DFT results

At the r²SCAN level, Mg6IrIn2 in Immm shows a d_NN(Mg–Ir) of 2.80 Å and a d_NN(Mg–In) of 2.81 Å.

According to r²SCAN, tetragonal Pd6ScSb in P4/mmm, #123 has a Pd–Pd nearest-neighbor distance of 2.78 Å, a d_NN(Pd–Sb) of 2.81 Å and a d_NN(Sc–Pd) of 2.81 Å.

At the r²SCAN+rVV10 level, tetragonal CuRb2Br4 in P4/mmm, #123 shows a d_NN(Cu–Br) of 2.43 Å and a d_NN(Rb–Br) of 3.48 Å.

According to r²SCAN, monoclinic Pa2GaMnO8 in C2/m, #12 has a d_NN(Mn–O) of 1.89 Å, a d_NN(Ga–O) of 1.90 Å and a d_NN(Pa–O) of 2.07 Å.